DFT results

At the r2SCAN meta-GGA level, CrCo2Si in Fm-3m shows a magnetic moment of 4.0 μB/formula unit.

At the r²SCAN+U level, Sr16Fe16O43 in P-1 shows a net magnetic moment per f.u. of 16.45 μ_B.